Cd$_3$Hg$_2$S$_4$Te in No. 160 by PET-OMat-S+D3(BJ) (machine-learned potential) => unit cell volume (hexagonal axes, 30 atoms) 814.0 Å³
Ba3Al2O6 in I4/mmm by SevenNet-0 (machine-learned potential) => unit cell volume 335.4 Å³, number of formula units Z 2
HfAs in R3m by r²SCAN => unit cell volume (hexagonal axes, 12 atoms) 237.3 Å³
layered hexagonal AlN in No. 194 by GGA-PBEsol => unit cell volume (4 atoms) 39.20 Å³
InGa$_5$ScP$_7$ in No. 160 by GGA-PBEsol => unit cell volume (hexagonal axes, Z = 3) 905.5 Å³
Ga2Al3P5 in C2 by GGA-PBEsol => unit cell volume (20 atoms) 406.5 Å³, volume per atom 20.32 Å³
PdTe2 in P-3m1 by DFT-LDA => unit cell volume (3 atoms) 70.28 Å³
InGaO$_3$ in No. 148 by SevenNet-l3i5+D3(BJ) (machine-learned potential) => unit cell volume (hexagonal axes) 342.3 Å³, number of atoms in the cell 30, volume per atom 11.41 Å³